Q: What does r2SCAN give for cubic Cs₄F₁₂Hg₃Na (Im3̄m)?
A: The states at the Fermi level per eV per atom of its element (Hg 5d) is 0.61 and the states at the Fermi level per eV per atom of its element (F 2p) is 0.29.